First-principles data

At the r²SCAN level, Ni3Ir (space group Pm-3m) shows a magnetic moment of 0.83 μ_B/atom.